VPd3 (Pm-3m), In substituting for V, 1 in 8 by GGA-PBEsol (remark: doubtful) -> substitutional energy -1.10 eV
Ca2Ga2O5 (Ima2), substitutional P on the O site (6-fold site), on 1 of 20 sublattice sites by GGA-PBEsol -> substitutional energy 6.74 eV
CuZnAs (F-43m), substitutional Cd on the Zn site, on 1 of 8 sublattice sites by SevenNet-l3i5 (machine-learned potential) -> substitutional energy 0.25 eV
MgI2 (P3m1), substitutional Te on the I site (site 3 of 6), on 1 of 24 sublattice sites by HSE06+D3(BJ) (remark: doubtful: it includes the strain energy of another functional's geometry) -> substitutional energy 2.75 eV
Zr5Te6 (P-3m1), substitutional Pb on the Zr site (site 4 of 4), on 1 of 15 sublattice sites by SG4 (remark: doubtful: it includes the strain energy of another functional's geometry) -> substitutional energy 2.64 eV
Pt3TeSe5, substitutional Sb on the Te site in a sheet, on 1 of 4 sublattice sites by HSE06 hybrid DFT (remark: doubtful: it includes the strain energy of another functional's geometry) -> substitutional energy 1.07 eV
Mn2CoAl (F-43m), Rh substituting for Co, 1 in 8 by r²SCAN+rVV10 -> substitutional energy -1.08 eV
ZrTiTe3 (P-1), substitutional Se on the Te site (4-fold site), on 1 of 18 sublattice sites by HSE06 hybrid DFT -> substitutional energy -0.68 eV
Sr2MgGa3Al4 (C222), substitutional Ba on the Sr site, on 1 of 6 sublattice sites by r2SCAN meta-GGA -> substitutional energy 0.04 eV
WZ InAs, substitutional Se on the In site, on 1 of 18 sublattice sites by HSE06 hybrid DFT (remark: doubtful: it includes the strain energy of another functional's geometry) -> substitutional energy 3.20 eV
La2Zn3GaGe4 (C222), K substituting for La, 1 in 6 by r2SCAN meta-GGA -> substitutional energy 1.45 eV
Mg3Cd5Te8 (Pm), Bi substituting for Te (site 4 of 8), 1 in 16 by r2SCAN meta-GGA -> substitutional energy 2.44 eV